| Compound | Symmetry | System | Theory | Remark | Result |
|---|---|---|---|---|---|
| AgPdAl₂ | #225 | - | DFT (PBEsol) | - | lowest optical phonon at the zone centre (negative if imaginary) 104.4 cm⁻¹; electron-phonon coupling constant λ 0.344; electrons' mean free path at 300 K 16.26 nm |
| Mn5O8 | C2/m | (001) surface | r2SCAN+U | - | surface energy 1.17 J/m² |
| CsSrMnBr₅ | #15 | - | r2SCAN+U+rVV10 shifted to the HSE06 gap | - | refractive index at 589 nm (at 11° from a) 1.71; refractive index at 589 nm (along b) 1.73; refractive index at 589 nm (at 12° from c) 1.73 |
| BaMg(SO₄)₂ | #148 | hole carriers | HSE06 + spin-orbit coupling | The holes are so heavy that they may hop rather than move in bands, which the calculation assumes | Seebeck coefficient at 900 K (doping 1e+18 per cm³) 871 μV/K; Seebeck coefficient at 900 K (doping 1e+19 per cm³) 672 μV/K; Seebeck coefficient at 900 K (doping 1e+20 per cm³) 474 μV/K; Seebeck coefficient at 900 K (doping 1e+21 per cm³) 278 μV/K |
| Sb₂SeS₂ | #12 | - | r2SCAN+rVV10 | without LO-TO splitting | top optical phonon 315 cm⁻¹ |
| AgMn₆(P₃O₁₀)(P₂O₇)₂ | #11 | - | r2SCAN+U | - | electron mass (at 15° from [10−1]) 0.79 m_e; electron mass (at 2° from [101]) 0.82 m_e; electron mass (along b) 15 m_e |
| Sc₂Pt₄AlGe | #38 | Ir incorporated on the Pt sublattice (Ir_{Pt}) (next to 1 Al, 2 Ge, 4 Pt and 4 Sc), 1 in 12 | r2SCAN+rVV10 | - | density of states within about 0.4 eV of the Fermi level 0.325 states/eV per atom |
| amorphous Hf87Si13 oxynitride with 7% N | - | - | r2SCAN+rVV10 | a learned potential made the glass; this method failed its lab check; its conductivities tend to be low | Allen-Feldman thermal conductivity (100 K) 0.386 W/(m K); Allen-Feldman thermal conductivity (150 K) 0.530 W/(m K); Allen-Feldman thermal conductivity (200 K) 0.640 W/(m K); Allen-Feldman thermal conductivity (250 K) 0.722 W/(m K); Allen-Feldman thermal conductivity (400 K) 0.856 W/(m K); Allen-Feldman thermal conductivity (500 K) 0.899 W/(m K) |
| monoclinic HfO₂ | - | N–Nb complex (Nᵢ–Nb_{Hf}) | hybrid DFT (HSE06) | Nb_Hf–N_i(-3) can rearrange into a lower defect; Nb_Hf–N_i can rearrange into a lower defect; N_i(-3) can rearrange into a lower defect; the host may rearrange around N_i(-3); N_i can rearrange into a lower defect | binding energy (positive if they attract) (Nb_Hf(0) + N_i(-3) → Nb_Hf–N_i(-3)) 0.42 eV |
| Ca₂Cu₄GaSi₃ | #99 | - | DFT (r2SCAN) | - | bulk modulus 94 GPa |
| Mg2B24C | P-4n2 | - | DFT (r2SCAN) | signs depend on the cell's orientation | second-harmonic coefficient (d31) 5.39 pm/V |
| SrNiAuSn₂ | #129 | - | DFT (r2SCAN) | - | plasma frequency 5.08 eV; rms Fermi velocity 7.33 ×10⁵ m/s; resistivity times mean free path 14.5 ×10⁻¹⁶ Ω m²; lowest plasma frequency 4.61 eV; highest plasma frequency 5.30 eV; resistivity times mean free path along best axis 13.1 ×10⁻¹⁶ Ω m² |
| Dy₂Zn(SO₄)₂(TeO₃)₂ | #2 | - | hybrid DFT (HSE06) | 4f levels left out | calculated least direct gap 5.96 eV; calculated band gap with spin-orbit coupling 5.79 eV; calculated least direct gap with spin-orbit coupling 5.91 eV |
| BaP2O6 | P21/c | at 300 K | DFT (r2SCAN) | - | frequency below which heat is carried (50%) 56 cm-1; frequency below which heat is carried (90%) 501 cm-1 |
| InAl₅P₆ | #21 | neutral In on the P site (In_{P}) (next to 4 Al), 24-atom cell | DFT (PBEsol) | - | calculated widest gap near the Fermi level 0.268 eV; calculated gap between filled and empty levels 0.000 eV |
| rock-salt BaO | Fm-3m | O vacancy | r2SCAN with HSE06 band edges | further charges may be stable | unpaired electrons (charge +2) 0.00; unpaired electrons (charge +1) 1 |